{"compound": "RuWMo2", "space_group": "Fm-3m", "method": "DFT-PBEsol", "bulk modulus [GPa]": 296}